First-principles data

Q: What does PBEsol give for MoRu2Al (Fm-3m)?
A: The volume of the unit cell (Z = 4) is 222.0 Å³.